Computed values

According to r²SCAN, tetragonal In4GeS3 (#139) (remark: metallic, and in good metals electrons carry most of the heat) has a B/G of 1.97, a longitudinal speed of sound of 4.38 km s⁻¹, a sound velocity vT (shear mode) of 2.41 km s⁻¹, an average acoustic velocity of 2.68 km s⁻¹, a Debye temperature θD of 285 K and an amorphous limit of the lattice thermal conductivity of 0.65 W m-1 K-1.
According to r²SCAN + spin-orbit coupling, tetragonal CaV2Ir2 (#139) has a MCA constant of 6.04 MJ/m³.
At the r²SCAN level, rhombohedral Ca3Pd7Al2 (#166) shows a Drude plasma frequency of 3.47 eV, a Fermi-surface rms average of vF of 4.96 ×10⁵ m/s, a product of resistivity and mean free path of 22.1 ×10⁻¹⁶ Ω m², a lowest Drude plasma frequency of 3.06 eV, a plasma frequency along the direction where it is highest of 4.17 eV and a ρ0λ along the best axis of 16.7 ×10⁻¹⁶ Ω m².
According to r²SCAN, monoclinic AuRh(SO4)2 (#12) has a mh* (∥ b) of 1.4 m0, an effective hole mass along a direction tilted 2° from the c axis of 2.3 m0 and a hole mass 2° off the bc-plane normal of 47 m0.
According to r²SCAN+rVV10, Al–Si–B–O glass (18.7 at.% Al, 12.7 at.% Si, 6 at.% B and 62.5 at.% O) (remark: a learned potential made the glass) has an ε∞ of 2.41 and a static permittivity εs of 5.69.
According to r²SCAN, the (001) orthorhombic LaCeN3 surface (#63) has a surface energy of 0.86 J/m².
According to HSE06, rhombohedral Ge4SnSe2Te3 (#160) has a computed min. direct gap of 0.834 eV.
At the r²SCAN+rVV10 with HSE06 band edges level, Br replacing S (Br_S) in monoclinic NbS3 (niobium trisulphide) (#14) (on the 4e position, fractional coordinates 0.13, 0.07, 0.92) shows a (+1/0) thermodynamic transition level above the valence band edge of 0.41 eV, a (+1/0) thermodynamic transition level below the conduction band edge of 0.69 eV, a (0/−1) thermodynamic transition level above the valence band edge of 0.68 eV and a (0/−1) thermodynamic transition level below the conduction band edge of 0.42 eV.
According to r²SCAN, C4H5N3O2 (P1) (+1% uniaxial strain along [010]) has a hole conductivity effective mass (directional harmonic mean) of 1.649 m0.
At the r²SCAN+rVV10 shifted to the HSE06 gap level, monoclinic C7H2Ag2O6 (#15) shows a refractive index n at 39° from [100] (λ = 589 nm) of 1.69, a RI at 589 nm (32° from the c axis) of 2.04 and a b-axis refractive index at 589 nm of 2.32.
At the r²SCAN level, an YRh2/c-BN(001) stack shows a specific interface energy γi of 3.48 J/m².
According to r²SCAN, tetragonal MgPt7Bi2P2 (#139) has an absorption cross section per unit volume of a small sphere in water from 400 to 700 nm of 13 μm²/μm³ and an absorption cross section per unit volume of a small sphere in water from 700 to 1350 nm of 4.2 μm²/μm³.
At the r²SCAN + spin-orbit coupling level, Zr2NiPdSn2 (Pm) shows a valence-band spin splitting of 0.00 meV, a spin splitting of the conduction band of 0.00 meV and a CB spin-splitting coefficient α of 0.09 eV Å.
At the r²SCAN+rVV10 level, the MoTe2/MoSe2 vdW heterojunction shows an adhesion energy of 17.28 meV/Å^2, a vdW gap width of 3.699 Å and an interfacial dipole step ΔV of -0.087 eV.
According to HSE06 + spin-orbit coupling, InSbS (Cm) has a 600 K intrinsic carrier concentration of 2.6e+14 per cm³ and a 900 K intrinsic carrier concentration of 2.7e+16 per cm³.
At the HSE06 level, a N–vacancy defect pair (N_Se–V_Se) in 2H-tungsten(IV) selenide shows a binding energy (energy released on pairing) for (N_Se–V_Se)⁺¹ from N_Se⁰ + V_Se⁰ + h⁺ of 1.23 eV, a binding energy (energy released on pairing) for (N_Se–V_Se)⁰ from N_Se⁰ + V_Se⁰ of 0.72 eV and a binding energy (energy released on pairing) for (N_Se–V_Se)⁻¹ from N_Se⁻¹ + V_Se⁰ of 0.07 eV.
According to LDA, the (110) surface of Pt3Zn2 (P4/mmm) (7.9 Å film) has a vacuum work function of 5.14 eV.
According to HSE06, cubic caesium potassium antimonide has a mh* in the lightest direction (HSE06) of 1.04 m0, a HSE06 hole effective mass along the heaviest direction of 1.04 m0, a minimum vertical separation between the two highest valence bands near the VBM (HSE06) of 0.00 eV and an assured hole density-of-states effective mass (HSE06) of 2.58 m0.
According to r²SCAN, tetragonal CeW2Si2C (#123) has a bare conduction-electron plasma energy Ep of 2.76 eV, a minimum unscreened plasma energy over polarizations of 2.62 eV, a position of the lowest plasmon resonance of 17.65 eV, a total solar absorptance of an opaque surface of 46 %, a visible light transmission (VLT) through a 10 nm film of 22 % and a spectral width of the hyperbolic regime of 0.00 eV.
At the r²SCAN+U level, monoclinic Na3GaCr2O6 (#12) shows a mh* (∥ b) of 7.8 m0, a hole mass 9° off the bc-plane normal of 8.4 m0 and an effective hole mass along a direction tilted 9° from the c axis of 11 m0.
At the r²SCAN level, orthorhombic Al4Si3O12 (#62) shows a lattice thermal conductivity along the a axis at 300 K from the Boltzmann transport equation with r2SCAN of 7.18 W m-1 K-1, a phonon thermal conductivity along b at 300 K from r²SCAN Boltzmann transport calculations of 5.11 W m-1 K-1, a r2SCAN BTE lattice thermal conductivity along c at 300 K of 4.32 W m-1 K-1, a Λ50 at 300 K (phonon BTE, r2SCAN) of 19.3 nm, an average lattice thermal conductivity κL at 300 K without isotope scattering (Boltzmann transport equation, r2SCAN) of 5.64 W m-1 K-1 and a Γ_4ph/Γ_total of heat-carrying phonons at 300 K (r2SCAN, BTE) of 5.1 %.
At the r²SCAN+rVV10 level, tetragonal CdIn4I6 (#128) shows an rms vibrational amplitude of cadmium in the c direction at 298 K of 0.136 Å, a square root of the mean-square displacement (MSD) of Cd along an axis normal to c at 298 K of 0.171 Å, an rms vibrational amplitude of indium in the c direction at 298 K of 0.238 Å, a square root of the mean-square displacement (MSD) of In along an axis normal to c at 298 K of 0.215 Å, an rms vibrational amplitude of iodine in the c direction at 298 K of 0.147 Å and a square root of the mean-square displacement (MSD) of I along an axis normal to c at 298 K of 0.147 Å.
At the r²SCAN with HSE06 band edges level, a crystalline W3AlN4 gate on a-HfO2, with 4.5 interfacial O atoms per nm² (remark: a learned potential made the glass; doubtful) shows a φBp of 3.606 eV.
According to r²SCAN, cubic PdAgZnGa (#216) has a computed electronic band gap of 0.00 eV.